Calculated properties

* Pb2SbNbO6 in P4/mmm: PBEsol unit cell volume (Z = 1) 139.9 Å³, volume per atom 13.99 Å³
* FeNi$_5$B$_4$ in C2/m, No. 12: MACE-MPA-0 (machine-learned potential) cell volume (Z = 2) 174.1 Å³
* CoPd12Pt3 in P4/mmm: r2SCAN volume of the conventional unit cell 237.1 Å³, number of formula units Z 1, volume per atom 14.82 Å³
* InGaPAs in I212121: PBE+D4 unit cell volume 383.7 Å³, number of atoms in the cell 16
* Ti2CoPd2Si4 in P-3m1: LDA unit cell volume (Z = 1) 133.7 Å³
* BaCdSn$_2$O$_6$ in R3, No. 146: PBE unit cell volume (hexagonal axes) 451.9 Å³, number of formula units Z 3
* Sc3Si in Pm-3m: mBEEF unit cell volume (4 atoms) 80.74 Å³
* Li$_2$CaO$_2$ in P6$_3$/mmc, No. 194: r2SCAN unit cell volume 103.6 Å³, number of formula units Z 2